Ba6SbSe2I3 (C2/m) | r²SCAN+rVV10 | theoretical VBM–CBM gap: 0.0 eV
Co3SnSi (P4/nmm) | r2SCAN meta-GGA (remark: the magnetic order is undecided) | highest magnetic moment on any atom: 2.11 μB | μ_0M_s: 0.69 T | Fermi-level spin polarization magnitude: 30 % | ferromagnetic stabilization energy relative to the lowest competing magnetic order: 4 meV per magnetic atom
Mg2CdZnSe4 (I-42m), (110) surface, ending in Se over 2 Mg, from the bulk band edges | HSE06 hybrid DFT | surface EA: 3.7 eV
BiTeSe3 (P21/m), holes | r²SCAN with spin–orbit coupling (remark: The undoped crystal's own electrons and holes change the coefficient by 10 μV/K or more up to 10²¹ per cm³ at 300 K, up to 10²¹ at 600 K and up to 10²¹ at 900 K, and the second set's often at heavier doping and lower temperature too. Those values, of which some even have their sign reversed, hang on the overlap, and on giving electrons and holes the same relaxation time. r2SCAN can close a real gap. HSE06 gives these bands no gap) | peak thermoelectric power factor per relaxation time at room temperature: 0.20 ×10¹⁰ W/(m K² s) | peak thermoelectric power factor per relaxation time at 600 K: 0.00049 ×10¹⁰ W/(m K² s)
AgNbS3 (P-1) | r²SCAN+rVV10 | hull distance: 63 meV per atom | cohesive energy (E_coh): 4.58 eV per atom | crystallographic density D_x: 5.19 g/cm³
Ca2SiB2O7 (P-421m), La on Ca's site | r²SCAN with HSE06 band edges | PL FWHM (300 K, hole capture, initial charge -1): 0.89 eV
Cs2Al2Sb2O7 (P-3m1) | GW (G0W0 from r²SCAN) | theoretical VBM–CBM gap: 6.0 eV
BaNiNpO6 (C2) | HSE06 hybrid DFT | theoretical minimum direct band gap: 2.51 eV | theoretical SOC-corrected band gap: 2.23 eV
YRh2Zn3 (Cmcm) | r2SCAN meta-GGA | reflectivity (450 nm): 46 % | reflectivity (550 nm): 55 % | reflectivity (633 nm): 59 % | reflectivity (650 nm): 59 %
Ti4MnFe2Pd (P4/mmm) | BEEF-vdW | electronic DOS in a window of about ±0.4 eV centered on the Fermi energy: 0.632 states/eV per atom
La6PdTe5 (C2/m) | r²SCAN+rVV10 | La–Pd nearest-neighbor distance: 3.01 Å | La–Te nearest-neighbor distance: 3.21 Å
TmHO (P21/c) | r2SCAN meta-GGA | crystallographic density D_x: 7.90 g/cm³ | E_compound − E_competing phases: 44 meV per atom